Calculated properties

AlMo (Cmcm) / mBEEF / unit cell volume 119.2 Å³ / number of formula units Z 4 / volume per atom 14.90 Å³
Zn₃HgS₂Se₂ (R3m) / Stillinger-Weber (force field) / unit cell volume (hexagonal axes) 538.8 Å³ / number of atoms in the cell 24
AgPd₂Sr₂ (C2/c) / DFT (LDA) / unit cell volume (20 atoms) 449.7 Å³ / volume per atom 22.48 Å³
AlZnPS (Cm) / DFT (PBEsol) / unit cell volume 158.6 Å³ / number of atoms in the cell 8
Np₃BiRb₄Te₈ (R-3m) / r²SCAN+rVV10 / unit cell volume (hexagonal axes) 1859 Å³ / number of formula units Z 3 / volume per atom 38.73 Å³
Al₂Ca₃Sb₄ (I-42d) / hybrid DFT (HSE06) / unit cell volume 1032 Å³ / number of atoms in the cell 36
IrNb (Pmma) / DFT (r2SCAN) / unit cell volume (Z = 6) 190.3 Å³ / volume per atom 15.86 Å³
β-Co / DFT (PBEsol) / unit cell volume 41.60 Å³ / number of atoms in the cell 4 / volume per atom 10.40 Å³
Al₄PtCuMo₈Nb₂ (Cm) / PET-OMAD-S (machine-learned potential) / unit cell volume 483.8 Å³ / number of atoms in the cell 32
Ag₃NbTa (Cmcm) / PET-OMAD-S (machine-learned potential) / unit cell volume 336.3 Å³ / number of formula units Z 4
Er2Mn3Si (R-3m) / DFT (r2SCAN) / unit cell volume (hexagonal axes) 329.9 Å³ / number of atoms in the cell 18
V₂Ta₂BaO₁₁ (R-3m) / DFT (r2SCAN) / unit cell volume (hexagonal axes, 48 atoms) 755.0 Å³ / volume per atom 15.73 Å³
RhK₂Rb₂O₄ (C2/m) / DFT (r2SCAN) / unit cell volume (Z = 2) 359.8 Å³
Ag5Cu4 (I4/mmm) / r²SCAN+rVV10+SOC / unit cell volume 261.0 Å³ / number of atoms in the cell 18
Mo₂GaCuO₈ (C2/c) / DFT (r2SCAN) / unit cell volume (Z = 4) 508.8 Å³
C₅H₈NO₃PS (P2₁/c) / rVV10 / unit cell volume 772.4 Å³ / number of formula units Z 4 / volume per atom 10.16 Å³
Nb₂LuLaO₈ (C2) / MACE-MPA-0+D3(BJ) (machine-learned potential) / unit cell volume (24 atoms) 309.8 Å³ / volume per atom 12.91 Å³
Ga₅AlN₆ (R3) / PET-OMAD-S (machine-learned potential) / unit cell volume (hexagonal axes, 36 atoms) 404.1 Å³
ReCeSi (P4/nmm) / DFT (PBE) / unit cell volume 122.9 Å³ / number of formula units Z 2
Sc₈PSe₄S₃ (R-3m) / DFT (r2SCAN) / unit cell volume (hexagonal axes) 920.6 Å³ / number of formula units Z 3
CrFeLa₂O₆ (P2₁/c) / r²SCAN+U / unit cell volume 240.4 Å³ / number of formula units Z 2
PbSn₃Au₂ (Pn-3m) / hybrid DFT (HSE06) / unit cell volume (12 atoms) 312.1 Å³ / volume per atom 26.01 Å³
IrGdBa₃O₆ (R-3c) / DFT (r2SCAN) / unit cell volume (hexagonal axes, 66 atoms) 1077 Å³
Sc₄CN₃ (Pm-3m) / DFT (PBEsol) / unit cell volume 91.52 Å³ / number of atoms in the cell 8 / volume per atom 11.44 Å³